Computed values

AsNb9O25 (C2) / DFT (r2SCAN) / unit cell volume (70 atoms) 948.5 Å³
Ta (Fd-3m) / optB88-vdW / unit cell volume (24 atoms) 450.8 Å³
Al2CuGeO5 (P3m1) / r2SCAN+rVV10 / unit cell volume (Z = 1) 90.88 Å³
Ba2NiZn intermetallic (R3m) / r2SCAN+rVV10 / unit cell volume (hexagonal axes) 416.7 Å³ / number of atoms in the cell 12
copper oxide CuO (P42/mmc) / DFT-PBEsol / unit cell volume 42.65 Å³ / number of atoms in the cell 4
Na3Cl2Br (P-3m1) / PBEsol+D3 / unit cell volume (6 atoms) 137.6 Å³ / volume per atom 22.93 Å³
Ga-III / DFT (r2SCAN) / unit cell volume 35.55 Å³ / number of atoms in the cell 2
HO2PdSr2 (Immm) / r2SCAN+rVV10 / unit cell volume 173.3 Å³ / number of atoms in the cell 12 / volume per atom 14.44 Å³
MgRuCuZn (Pmmm) / vdW-DF2 / unit cell volume (4 atoms) 60.81 Å³
Mn2Fe5Pd3 intermetallic (P2/m) / DFT (r2SCAN) (remark: doubtful) / unit cell volume (Z = 1) 136.3 Å³
Br6HOs (C2/m) / rev-vdW-DF2 / unit cell volume 419.6 Å³ / number of atoms in the cell 16 / volume per atom 26.22 Å³
Cs2LaReO6 (Fm-3m) / r2SCAN+rVV10 / unit cell volume (Z = 4) 651.6 Å³
strontium zinc bismuth fluoride SrZnBiF (P4/nmm) / r2SCAN+SOC / unit cell volume 182.2 Å³ / number of formula units Z 2
strontium aluminum tin oxide SrAl2SnO6 (R32) / DFT-PBEsol / unit cell volume (hexagonal axes) 310.4 Å³ / number of formula units Z 3
BCLi (P63/mmc) / DFT (r2SCAN) / unit cell volume (Z = 2) 45.54 Å³
hafnium tantalum niobium nitride HfTaNbN3 (Cm) / MACE-MPA-0 (machine-learned potential) / unit cell volume 265.2 Å³ / number of atoms in the cell 24
mercury zinc telluride HgZnTe2 (R3m) / PBE+D3(BJ) / unit cell volume (hexagonal axes) 383.2 Å³ / number of atoms in the cell 12
SSe2TeZn4 (Pmm2) / DFT-PBEsol / unit cell volume 182.6 Å³ / number of atoms in the cell 8
rubidium calcium iodide RbCaI3 (Pnma) / PET-OMAD-S (machine-learned potential) / unit cell volume 803.9 Å³ / number of formula units Z 4
aluminum telluride AlTe (C2/m) / r2SCAN+D3(BJ)-ATM / unit cell volume 253.0 Å³ / number of atoms in the cell 8
Co2Cu2Al intermetallic (I4/mmm) / SevenNet-l3i5 (machine-learned potential) (remark: doubtful: it relaxed to a cell whose proportions differ from the given one's by over 8%) / unit cell volume 116.5 Å³ / number of atoms in the cell 10 / volume per atom 11.65 Å³
cubic H2La / PET-OMat-S (machine-learned potential) / unit cell volume 180.6 Å³ / number of atoms in the cell 12 / volume per atom 15.05 Å³
Ir4CuGa3 intermetallic (Fmmm) / hybrid DFT (HSE06) / unit cell volume (32 atoms) 432.3 Å³
Fe2Pd5 intermetallic (C2/c) / DFT (r2SCAN) / unit cell volume (28 atoms) 403.5 Å³